First-principles data

## CsLuInAsTe<sub>2</sub> [Cmcm, No. 63]
r²SCAN+rVV10 results
net magnetic moment μ: 0.0 μ_B/atom

## YIr2P2 [P-3m1]
r²SCAN results
mean atomic volume: 17 Å3/atom

## Be<sub>2</sub>GaAsTe<sub>2</sub> [P3m1, No. 156]
r²SCAN results
ρ: 5.09 g/cm^3
cohesive energy (E<sub>coh</sub>): 3.42 eV atom⁻¹

## Cu<sub>2</sub>Mg<sub>2</sub>Se<sub>3</sub> [R-3m, No. 166], temperature: 300, bands: hse06, carriers: holes, doping: 19
strained cells' levels (r²SCAN, without spin-orbit coupling) results
DP constant for holes: 1.2 eV

## K<sub>5</sub>AlO<sub>4</sub> [Pmmn, No. 59], treated as non-magnetic
r²SCAN results
ρ: 2.51 g/cm^3
cohesive energy (E<sub>coh</sub>): 3.75 eV atom⁻¹

## 1T-hafnium disulphide, 2D sheet, 1 ML
SevenNet-l3i5+D3(BJ) (machine-learned potential) results
cleavage energy E<sub>cl</sub>: 0.4 J/m²

## ScS<sub>2</sub> [P-3m1, No. 164]
PBE results
ΔE<sub>f</sub>: -1.3 eV atom⁻¹

## TlHS [I4/m]
HSE06 results
net magnetic moment μ: 0.0 μ_B/atom